Simulation summary

When Zn2TiO4 (P4322) (-1.5% biaxial strain in the (001) plane) is calculated with HSE, the out-of-plane strain normal to (001) is 1.891 %.
We ran r²SCAN on TaPd2Ni intermetallic (P4/mmm) (-2.4% biaxial strain in the (001) plane) and found that its out-of-plane strain normal to (001) is 2.587 %.
When Cs2O8IBr (I-4m2) (+1.5% biaxial strain in the (001) plane) is calculated with r²SCAN, the out-of-plane strain normal to (001) is -1.046 %.